Formula, Symmetry, Functional, Remark, Result
Sc2Au4ZnAl, R-3m, r2SCAN meta-GGA, -, "volume of the conventional unit cell (hexagonal axes, Z = 3) 419.5 Å³; volume per atom 17.48 Å³"
rhombohedral CaHf2O2N2, "R-3m, #166", rev-vdW-DF2, -, "cell volume V (hexagonal axes, 21 atoms) 261.7 Å³"
orthorhombic Mo2BC, "Cmcm, #63", r2SCAN meta-GGA, -, cell volume 165.3 Å³; number of formula units Z 4; volume per atom 10.33 Å³
BaBiO3, Pm-3m, r2SCAN meta-GGA, -, unit cell volume (Z = 1) 83.60 Å³; volume per atom 16.72 Å³
15R-ZnS, -, r2SCAN meta-GGA, -, unit cell volume (hexagonal axes) 587.0 Å³; number of atoms in the cell 30
HfSi2C3, P3m1, WC, -, unit cell volume (6 atoms) 72.75 Å³
rhombohedral In3Ga4P4As3, "R3m, #160", HSE06 hybrid DFT, -, "conventional cell volume (hexagonal axes, 42 atoms) 996.7 Å³; volume per atom 23.73 Å³"
NaBaHgBi, F-43m, WC, -, volume of the conventional unit cell 514.8 Å³; number of atoms in the cell 16
In2TeS, P1, SevenNet-l3i5+D3(BJ) (machine-learned potential), -, unit cell volume (4 atoms) 116.7 Å³
tetragonal Zr2CO, "P4/mmm, #123", DFT (PBE), -, unit cell volume (4 atoms) 50.23 Å³
tetragonal TiTaNb2N4, "P4mm, #99", PET-OMat-S (machine-learned potential), -, volume of the conventional unit cell 85.41 Å³; number of atoms in the cell 8
β-CsCl, -, LAK, -, unit cell volume (8 atoms) 337.6 Å³
monoclinic VP2, "C2/m, #12", r²SCAN+D3(BJ), -, conventional cell volume (Z = 4) 160.2 Å³
rhombohedral Ni3AlO6, "R3, #146", r2SCAN meta-GGA, -, "volume of the unit cell (hexagonal axes, 30 atoms) 265.8 Å³"
tetragonal Mn2HgTe3, "I-4m2, #119", DFT (PBEsol), not the ground state, volume of the unit cell 378.8 Å³; number of atoms in the cell 12; volume per atom 31.57 Å³
wolframite InTaO4, -, DFT (PBEsol), -, unit cell volume 145.3 Å³; number of atoms in the cell 12
trigonal AlSiCN, "P3m1, #156", r²SCAN+rVV10, -, unit cell volume (4 atoms) 41.40 Å³
hcp Hf, -, LAK, -, unit cell volume (2 atoms) 46.73 Å³
triclinic C6H10Cl4N4Pt, "P-1, #2", r²SCAN+D3(BJ), -, unit cell volume 307.0 Å³; number of formula units Z 1
tetragonal Mo2GeSi3, "P4mm, #99", BEEF-vdW, -, unit cell volume 83.97 Å³; number of formula units Z 1; volume per atom 14.00 Å³
monoclinic Cu2ZrSTe2, "C2/m, #12", DFT (PBEsol), -, unit cell volume (24 atoms) 540.0 Å³; volume per atom 22.50 Å³
triclinic Na3VNF5, "P-1, #2", r²SCAN+U, -, cell volume V 267.4 Å³; number of atoms in the cell 20
tetragonal NbWO5, "I4mm, #107", vdW-DF, -, unit-cell volume (Z = 2) 266.0 Å³
triclinic AlPOTe2Se, "P1, #1", DFT (PBEsol), -, unit-cell volume (6 atoms) 157.5 Å³; volume per atom 26.25 Å³
tetragonal K4Mg4SbAs3, "I4mm, #107", DFT-LDA, -, unit cell volume (24 atoms) 635.0 Å³
tetragonal Na3WO4Cl, "P4/nmm, #129", LAK, -, unit cell volume (18 atoms) 288.9 Å³; volume per atom 16.05 Å³
tetragonal TiTe, "P4/nmm, #129", DFT (PBEsol), -, unit cell volume (4 atoms) 85.80 Å³
tetragonal GdAg8CuHg14B8Se32, "P-4, #81", r²SCAN+rVV10, -, unit cell volume 1502 Å³; number of atoms in the cell 64
orthorhombic NaLiPd2, "Imm2, #44", r2SCAN meta-GGA, -, cell volume V 123.8 Å³; number of atoms in the cell 8; volume per atom 15.47 Å³
tetragonal K2Zn2PdO4, "P4_2/m, #84", r2SCAN meta-GGA, -, unit cell volume 277.0 Å³; number of atoms in the cell 18
tetragonal MgReSbBi, "I4/mmm, #139", MACE-MPA-0 (machine-learned potential), -, unit cell volume 364.1 Å³; number of atoms in the cell 16; volume per atom 22.76 Å³
cubic CaNbO3, -, DFT (PBE), -, volume of the conventional unit cell 65.24 Å³; number of formula units Z 1